r2SCAN meta-GGA predicts that Au<sub>3</sub>Mg<sub>2</sub>Y<sub>3</sub> in P6<sub>3</sub>/mcm has a mean Bader basin volume (Y) of 18.0 Å³, a mean Bader basin volume (Mg) of 7.1 Å³ and a mean Bader basin volume (Au) of 39.0 Å³. r2SCAN meta-GGA predicts that Ag<sub>2</sub>Pd<sub>3</sub>Ca<sub>8</sub> in Cmmm has an electrons per atom (filled shells, Pd 4d) of 9.7, a band centre from the Fermi level (filled shells, Pd 4d) of -2.96 eV, an electrons per atom (filled shells, Ag 4d) of 9.9 and a band centre from the Fermi level (filled shells, Ag 4d) of -5.25 eV. r2SCAN meta-GGA gives In<sub>2</sub>Pd<sub>2</sub>La in P2<sub>1</sub>/m a calculated band gap of 0.00 eV. DFT (PBEsol) predicts that a silicon substitutional on indium (Si<sub>In</sub>) (site 5 of 5) in AlIn<sub>5</sub>As<sub>6</sub> in Pm (1 in 10) (remark: doubtful) has a substitution energy of 0.90 eV. r2SCAN meta-GGA predicts that Al<sub>12</sub>Mo (110) in Im-3 (top layer half a plane of Al, then 2 Al and 2 Al) has a work function of 4.02 eV. r2SCAN meta-GGA predicts that TlGaFe<sub>6</sub> in P4/mmm (+0.75% biaxial strain in the (001) plane) has a net magnetic moment of 1.91 μB/atom. r2SCAN meta-GGA predicts that NiMoAs<sub>2</sub> in P6<sub>3</sub>/mmc has a formation energy of -0.32 eV/atom. r2SCAN meta-GGA gives Al<sub>2</sub>Ag<sub>4</sub>MgY in R-3m a mean interband ε2 from 800 to 2500 nm of 30. r2SCAN meta-GGA gives Ga<sub>2</sub>Zn<sub>2</sub>Au<sub>2</sub>Mg in C2/m a resistivity times mean free path along worst axis of 14.1 ×10⁻¹⁶ Ω m². r2SCAN meta-GGA gives Ti2V5Mo2 in C2/m a net magnetic moment of 0.00 μB/atom. r²SCAN+rVV10 gives Cs3LiPu2Cl9 in P-3m1 a states at Fermi level with spin-orbit coupling of 0.38 per eV per atom. r²SCAN+rVV10 predicts that K6Br5Cl in C2/m has a distance to the next valence band of 0.00 eV. optPBE-vdW gives neutral interstitial argon (Ar<sub>i</sub>) in SnSc<sub>8</sub>Sb<sub>5</sub> in I-4 (28-atom cell) a density of states within about 0.4 eV of the Fermi level of 0.870 states/eV per atom. DD-RSH-CAM predicts that a magnesium substitutional on aluminum (Mg<sub>Al</sub>) in ordered In<sub>0.875</sub>Al<sub>0.125</sub>As in F-43m has a transition level above valence band (0/-1) of 0.04 eV and a transition level below conduction band (0/-1) of 0.75 eV. r²SCAN+rVV10 gives C<sub>11</sub>H<sub>9</sub>BrN<sub>2</sub>O<sub>2</sub> in P-1 an electrons per atom (filled shells, N 2p) of 3.6, a band centre from the valence band top (filled shells, N 2p) of -4.60 eV, an electrons per atom (filled shells, Br 4p) of 5.0 and a band centre from the valence band top (filled shells, Br 4p) of -2.48 eV. DFT (PBEsol) gives MgAg<sub>2</sub>SiTe<sub>4</sub> in I-42m (remark: without LO-TO splitting) a highest zone-center phonon frequency of 347 cm-1. HSE06 hybrid DFT predicts that a potassium substitutional on barium (K<sub>Ba</sub>) in Re<sub>3</sub>Ba<sub>5</sub>O<sub>15</sub>Cl in P6<sub>3</sub>cm (site 6c at 0.26 0 0.24) has a transition level above valence band (0/-1) of 1.07 eV and a transition level below conduction band (0/-1) of 3.03 eV. r2SCAN meta-GGA gives ordered W<sub>0.875</sub>Mo<sub>0.125</sub> in Im-3m a plasma frequency of 7.48 eV, a rms Fermi velocity of 9.38 ×10⁵ m/s and a resistivity times mean free path of 8.76 ×10⁻¹⁶ Ω m². r2SCAN meta-GGA gives V<sub>2</sub>SrO<sub>5</sub> in Pmmn a density of 4.21 g/cm³, an energy above competing phases of 5 meV/atom and a cohesive energy of 6.08 eV/atom. r²SCAN+U predicts that NiPtO2 in R-3m has a net magnetic moment of 0.26 μB/atom. rMS-RPBEl gives ScC2 in C2/c (remark: doubtful: it includes the strain energy of another functional's geometry) a formation energy of -0.18 eV/atom. r²SCAN+rVV10 gives Y8CAs3Te3 in R-3m a plasma frequency of 2.78 eV, a rms Fermi velocity of 3.52 ×10⁵ m/s, a resistivity times mean free path of 25.0 ×10⁻¹⁶ Ω m², a lowest plasma frequency of 2.00 eV, a highest plasma frequency of 3.10 eV and a resistivity times mean free path along best axis of 20.3 ×10⁻¹⁶ Ω m². r2SCAN meta-GGA predicts that InNi<sub>2</sub>Zr<sub>2</sub>Sb (112) in I-42d (top layer InSb, then 2 Ni) has a work function of 4.56 eV. r²SCAN with HSE06 band edges predicts that a sulfur substitutional on fluorine (S<sub>F</sub>) in Zn<sub>3</sub>Ag<sub>2</sub>F<sub>8</sub> in C2/m (site 4i at 0.1 0 0.67, in the growth that favours it most) (remark: further charges may be stable) has a formation energy with Fermi level in mid gap of 1.63 eV.